First-principles data

Q: What does r²SCAN give for TlPaTeO6 (P-31c, No. 163)?
A: The energy above the ground-state hull is 110 meV/atom, the cohesion energy is 5.09 eV per atom, the crystallographic density D_x is 6.65 g/cc and the formation energy E_f calculated with spin–orbit coupling (SOC) is -1.991 eV per atom.

Q: What does r²SCAN give for SiO2 (I-43m, No. 217)?
A: The valence-band separation E_v1 − E_v2 is 0.00 eV.

Q: What does HSE give for Mg2Pt3As (R-3m, No. 166)?
A: The lowest zone-centre optic mode frequency (negative when imaginary) is -46.89 cm-1.

Task: estimate the r2SCAN with HSE06 band edges result for the point defect Au_Ba in Ba4AgAuO6 (Cmcm, No. 63) (8g site at (0.15, 0.93, 0.25)) (remark: further charges may be stable).
Answer: no. of unpaired electrons for defect charge +1 0.00, no. of unpaired electrons for defect charge 0 1, no. of unpaired electrons for defect charge -1 0.00 and no. of unpaired electrons for defect charge -3 0.00

Task: estimate the r2SCAN+rVV10 result for amorphous Y65Zr19Hf10Ta6 oxide (remark: a learned potential made the glass).
Answer: harmonic specific heat at 500 K 0.468 J/(g K) and harmonic specific heat at 600 K 0.481 J/(g K)

Q: What does r²SCAN give for Al(SO4)F (C2/c, No. 15)?
A: The shortest S–O distance is 1.47 angstrom and the shortest Al–F distance is 1.80 angstrom.

Q: What does HSE give for the point defect N_O in orthorhombic BaSi2O5 (Wyckoff position 4c at (0.34, 0.25, 0.04)) (remark: further charges may be stable)?
A: The transition level ε(−/0) measured from the VBM is 2.50 eV and the transition level ε(−/0) measured down from the CBM is 4.11 eV.

Q: What does GGA-PBEsol give for RuGe2 (I4/mcm, No. 140)?
A: The cell volume per atom is 15.3 A^3/atom.

Q: What does r²SCAN give for Sc6PtP2Se3 (C2/m, No. 12)?
A: The spectral extent of optical hyperbolicity is 0.00 eV and the average interband ε₂ between 800 and 2500 nm is 20.

Task: estimate the r²SCAN result for Y2Ni2SiC (Immm, No. 71).
Answer: Bader volume averaged over Y sites 15.8 Å^3, Bader volume averaged over Ni sites 16.5 Å^3, Bader volume averaged over Si sites 20.8 Å^3 and Bader volume averaged over C sites 14.1 Å^3

Q: What does LDA give for Pd5Ag4 (I4/mmm, No. 139)?
A: The density of states within about 0.4 eV of the Fermi energy is 0.737 states/eV per atom.

Task: estimate the r²SCAN result for Tb2Se3 (Pnma).
Answer: effective mass of holes in the c direction 0.37 m_0, m_h* along a 0.73 m_0 and m_h* (∥ b) 1.7 m_0

Task: estimate the GGA-PBEsol result for Al substituting for Ga (site 4 of 6) in Ga2PSb (P1) (1 in 12).
Answer: substitution energy E_sub -0.16 eV

Task: estimate the HSE result for Sr2ScBiO6 (R-3, No. 148).
Answer: formation energy from the elements -2.52 eV per atom

Task: estimate the r²SCAN result for Y6Zn5In (Immm, No. 71).
Answer: ω_p 3.23 eV, root mean square (RMS) electron velocity on the Fermi surface 3.33 ×10⁵ m/s, ρλ 17.4 ×10⁻¹⁶ Ω m², minimum plasma frequency 3.14 eV, maximum plasma frequency 3.39 eV and ρ_0λ along the best axis 15.9 ×10⁻¹⁶ Ω m²

Q: What does r²SCAN give for Cs3AgPb4 (Pmmn, No. 59)?
A: The cell volume per atom is 46.1 A^3/atom.

Task: estimate the r2SCAN+SOC result for mobile electrons in Cu2SiO3 (Cmc21, No. 36).
Answer: maximum S²σ/τ at room temperature 4.0 ×10¹⁰ W/(m K² s), maximum S²σ/τ at 600 K 11 ×10¹⁰ W/(m K² s) and maximum S²σ/τ at 900 K 20 ×10¹⁰ W/(m K² s)

Task: estimate the PET-MAD-S 1.6 (machine-learned potential) result for ZnSiSb2 (Pna21, No. 33).
Answer: cell volume per atom 27.5 A^3/atom

Task: estimate the r2SCAN+rVV10 result for YSn2Te4 (Cmcm).
Answer: interband ε_2 at 3 eV 24 and interband ε_2 at 5 eV 5.9

Q: What does GGA-PBEsol give for Ba2WO5 (Pnma, No. 62)?
A: The lowest zone-centre optic mode frequency (negative when imaginary) is 42.18 cm-1, the mean clamped-ion dielectric constant is 4.646 and the mean long-wavelength refractive index is 2.155.

Task: estimate the r2SCAN shifted to the HSE06 gap result for Li5ScO4 (P2/m, No. 10).
Answer: refractive index at 589 nm at 38° to the c axis 1.76, refractive index n_b at 589 nm 1.78 and refractive index n at 39° from [100] (λ = 589 nm) 1.81

Task: estimate the r2SCAN+rVV10 result for SrO (P63/mmc, No. 194).
Answer: net magnetic moment μ 0.00 μB/atom

Task: estimate the r²SCAN result for amorphous Ti66La34 oxide (remark: a learned potential made the glass).
Answer: dielectric constant κ (static) 26.706

Experimentally, Kr (solid, Fm-3m) has an electron mass of 0.5 m_e (from Wannier series of methyl iodide impurity, impurity absorption spectra).
Task: estimate the TASK result for Kr (Fm-3m).
Answer: m_e* 0.54 m_0

Task: estimate the r²SCAN result for Zn3P2S8 (P-4n2, No. 118).
Answer: shear modulus 22.3 GPa, modulus of elasticity in tension 56.6 GPa, lateral contraction ratio ν 0.27, crystallographic density D_x 3.06 g/cc, bulk modulus 40.1 GPa and universal elastic anisotropy (A_U) 1.3

Q: What does r²SCAN give for HfNbGe2Sb2 (P4mm)?
A: The density of states at the Fermi energy is 0.27 per eV per atom.

Task: estimate the AM05 result for Pt3Sn4 (C2/m, No. 12) (remark: doubtful: it includes the strain energy of another functional's geometry).
Answer: formation energy from the elements -0.43 eV per atom

Task: estimate the HSE result for NiScAlO4 (Imma, No. 74).
Answer: maximum magnitude of the atomic-sphere moment μ(Ni) 1.71 μB

Task: estimate the r2SCAN shifted to the HSE06 gap+SOC result for LiTlPbCl4 (P21/m, No. 11).
Answer: photon energy at which the direct absorption coefficient reaches 1 μm⁻¹ 3.95 eV, computed absorption onset relative to the band gap 0.04 eV, photon energy at which the direct absorption coefficient reaches 10 μm⁻¹ 4.13 eV, direct absorption coefficient at 589 nm 0.00 per μm and ideal solar cell efficiency for a 0.5 μm thick absorber with direct absorption only 0.0 %

Task: estimate the r²SCAN result for YScSb (P4/nmm).
Answer: on-site magnetic moment m_Sc 0.30 μB

Q: What does r2SCAN+rVV10 give for C12H13BrO2 (C2, No. 5)?
A: The C 2p orbital occupancy per atom is 2.8, the centre of gravity of the occupied C 2p states with respect to the top of the valence band is -4.50 eV, the H 1s orbital occupancy per atom is 0.7, the centre of gravity of the occupied H 1s states with respect to the top of the valence band is -4.90 eV, the O 2p orbital occupancy per atom is 4.5 and the centre of gravity of the occupied O 2p states with respect to the top of the valence band is -3.50 eV.

Q: What does MACE-MPA-0 (machine-learned potential) give for Fe3CoPt2 (P4/mmm, No. 123)?
A: The lowest zone-centre optic mode frequency (negative when imaginary) is 67.22 cm-1.